Calculations on Cr₃Ir [Pm3̄n, cubic] with r2SCANh yield a cell volume V of 111.3 Å³ and a number of atoms in the cell of 8.
With r2SCAN+U, we obtain for Ba₂CeNpO₆ [Fm3̄m, cubic] a cell volume V of 702.0 Å³ and a number of atoms in the cell of 40.
With PET-OMAD-S (machine-learned potential), we obtain for Al₃InMg₂S₈ [R3̄m, rhombohedral] a cell volume V (hexagonal axes, 42 atoms) of 820.4 Å³.
Calculations on LuCuO3 [R-3c] with PBEsol yield a cell volume V (hexagonal axes, 30 atoms) of 309.4 Å³.
Calculations on SrFeRhP2 [I-4m2] with MACE-MPA-0 (machine-learned potential) yield a cell volume V (Z = 2) of 177.3 Å³.
Calculations on Br₆GaK [P1, triclinic] with r2SCAN+rVV10 yield a cell volume V (Z = 1) of 268.2 Å³.
With r2SCAN0, we obtain for Ag₂I₃O₁₁V [Pbca, orthorhombic] a cell volume V (136 atoms) of 1946 Å³.
With PBEsol, we obtain for hexagonal cadmium(II) telluride a cell volume V of 135.7 Å³ and a number of formula units Z of 2.